Formula	Symmetry	Theory	E$_{mix}$ (ref. Sb$_2$SSe$_2$ and Bi$_2$SSe$_2$, both R3m) [meV atom⁻¹]
monoclinic Bi$_3$S$_2$SbSe$_4$	Pm	r²SCAN+D3(BJ)+SOC	-1.168